Computed values

r²SCAN predicts that MgZnO2 [Pna21] has a Bader volume averaged over Mg sites of 5.0 Å^3, a Bader volume averaged over Zn sites of 10.7 Å^3 and a Bader volume averaged over O sites of 15.7 Å^3.